Computed values

Compound, Space group, Case, Theory, Remark, Result, observed
CaSnO3, Cmcm, electrons, HSE06 + spin-orbit coupling, -, Seebeck coefficient at 600 K and a carrier concentration of 1e+18 cm⁻³ -448 μV/K; Seebeck coefficient at 600 K and a carrier concentration of 1e+19 cm⁻³ -254 μV/K; Seebeck coefficient at 600 K and a carrier concentration of 1e+20 cm⁻³ -94 μV/K, -
Fe3Al2Ge, P6_3/mmc, "neutral Vac_Fe defect, Fe-rich", r²SCAN, -, unrelaxed E_form 1.57 eV; net magnetic moment change Δμ 2 Bohr magnetons, -
CH3Cl, P2_1/c, -, rev-vdW-DF2, "doubtful: the cells may differ in a second way, such as a distortion that only some of them made, so their differences needn't come from the stated change", directionally averaged hole effective mass (harmonic mean) 4.322 m_e, -
Pd4Zn, R-3m, (0001) surface, RPBE, -, C adsorption energy (RPBE) 1.807 eV; *CH3 adsorption energy ΔE from RPBE 0.83 eV; E_ads(C) − E_ads(CH3) (RPBE) 0.97 eV, -
CaSnTe2, P4/mmm, -, PBEsol, doubtful: the gap is so narrow that the bands may be inverted, directionally averaged hole effective mass (harmonic mean) 0.038 m_e, -
Hf2ZrMoO, P4/mmm, -, PBEsol, -, formation energy from the elements -1.15 eV per atom, -
Mo3Ir2Ni, P-6m2, -, r²SCAN, -, elastic constant C33 511.5 GPa; elastic constant C44 129.8 GPa; ν_H 0.336; longitudinal sound velocity v_l (polycrystalline) 5.567 km/s; isotropic aggregate V_S 2.767 km/s; θ_D from the mean sound velocity 381.1 K, -
Ag2Cu3Al, -, "(001) surface slab, about 13 Å thick (on the ordered crystal's own axes), with Ni for the outermost Ag", PBEsol, -, electron work function 4.81 eV, -
Na2Cu2Si4O11, P-1, -, r²SCAN, -, rms displacement of Si along the a axis at 298 K 0.071 angstrom; rms displacement of Si along the b axis at 298 K 0.075 angstrom; square root of the c-axis mean-square displacement (MSD) of Si at 298 K 0.086 angstrom; rms displacement of O along the a axis at 298 K 0.096 angstrom; rms displacement of O along the b axis at 298 K 0.101 angstrom; square root of the c-axis mean-square displacement (MSD) of O at 298 K 0.114 angstrom, -
KPu2SnBr8, P2/m, -, r²SCAN+rVV10, -, Pu local moment 5.19 Bohr magnetons, -
Ag3PO4, Pmn2_1, -, r²SCAN, -, dE_g/dP 26.4 meV/GPa; computed derivative of the band gap with respect to ln V -1.70 eV; computed hydrostatic deformation potential of the lowest direct gap (dE/d ln V) -0.92 eV; bulk modulus B 64.5 GPa, -
Li8Mn4O11, P1, -, r²SCAN+U, -, maximum sphere-projected spin moment 3.14 Bohr magnetons, -
largely disordered Mg3V/amorphous hafnium oxide, -, -, r²SCAN, a learned potential made the glass, vacuum work function of the separated metal slab 3.554 eV; rigid work of separation 2.488 J/m2, -
NiAl5, C2/m, -, MACE-MPA-0 (machine-learned potential), -, wavenumber of the lowest-lying optical phonon at the Brillouin zone centre (negative if imaginary) 87.42 cm-1, -
C9H6IN, P2_1/c, -, r²SCAN+rVV10, -, d_NN(C–H) 1.08 angstrom; d_NN(C–N) 1.31 angstrom; minimum C–C interatomic distance 1.37 angstrom; d_NN(C–I) 2.11 angstrom, -
Ca5Ge4, C2/m, -, r²SCAN, -, bulk modulus K 46 GPa, -
KCuZrTe2S, Cmcm, -, r²SCAN+rVV10, -, average volume per atom 25.6 Å3/atom, -
"hexagonal molybdenum ditelluride (0001) covered by indium(I) bromide (010), lattice match 2", -, -, r²SCAN+rVV10 with HSE06 band edges, -, valence band lineup (InBr measured from MoTe2) 0.492 eV; conduction band lineup (InBr measured from MoTe2) 0.590 eV, -
Y2Ni4SnGe3, P-4m2, -, r²SCAN, -, resistivity–mean free path product along the worst axis 14.6 ×10⁻¹⁶ Ω m², -
monoclinic Cu2SiS3, -, +5.4% shear strain between [100] and [010], r²SCAN, -, directionally averaged hole effective mass (harmonic mean) 0.736 m_e; strain energy 6.787 meV per atom; shear stress τ 2.298 GPa, -
CuCdAlTe3, I-42d, -, r²SCAN+rVV10, -, crystallographic density D_x 5.52 g/cc; E_compound − E_competing phases 13 meV per atom; cohesive energy 3.21 eV per atom, -
MgMn3SeSTe2, Pm, -, HSE06, not the ground state, computed band gap 1.61 eV, -
K2AcPuSe4, P2/m, -, r²SCAN+rVV10 shifted to the HSE06 gap, -, long-wavelength index of refraction 2.14; high-frequency relative permittivity 4.60; 589 nm refractive index 2.24; birefringence in the long-wavelength limit 0.155; 589 nm birefringence 0.206; photon energy at which the direct absorption coefficient reaches 1 μm⁻¹ 2.85 eV, -
MgScNO, P4/mmm, -2.4% uniaxial strain along [001], LDA, -, average volume per atom 10.0 Å3/atom, -
Ag15InGa4, P4/mmm, -, r²SCAN, -, ⟨ε_2^inter⟩ (800–2500 nm) 27, -
Ca4H6O, P4_2/nmc, -, r²SCAN, -, average volume per atom 14.3 Å3/atom, -
β-MnS, F-43m, -, rVV10, -, lattice constant a 5.473 angstrom, "a = 5.6 Å (β, cF8)"
BaCu4Ge2, Cmmm, -, r²SCAN, -, width of the hyperbolic region 0.00 eV; ⟨ε_2^inter⟩ (800–2500 nm) 17, -
NbSeSCl2, P-1, -, r²SCAN+rVV10, -, average volume per atom 23.1 Å3/atom, -
TaIr2, Pnma, (013) surface, LDA, -, surface energy γ 2.79 J/m2, -
KCaAt3, P6_3/mmc, -, PET-MAD-S 1.6 (machine-learned potential), -, average volume per atom 48.4 Å3/atom, -
LaY3Ag2, P4/mmm, "(110) surface, 7.6 Å film", r²SCAN, -, surface energy γ 0.97 J/m2, -